Sc2TlBi3 (P-6m2); r2SCAN+rVV10; unit cell volume (6 atoms): 180.4 Å³
NbTaN2 (#51); PBEsol; unit cell volume: 83.48 Å³; number of formula units Z: 2; volume per atom: 10.44 Å³
MnP-type IrSi (Pnma); optB86b-vdW; volume of the unit cell: 114.2 Å³; number of formula units Z: 4
MgPtIn (F-43m); LDA; cell volume V (Z = 4): 243.2 Å³
2H-zinc monosulfide; PW91; volume of the conventional unit cell (4 atoms): 80.21 Å³
BiZnS (#62); LDA; cell volume: 308.5 Å³; number of atoms in the cell: 12; volume per atom: 25.71 Å³
SnSi2O6 (#5); WC; unit cell volume (Z = 2): 240.3 Å³
NbV6Mo2 (C2/m); PBEsol; unit cell volume (Z = 2): 251.7 Å³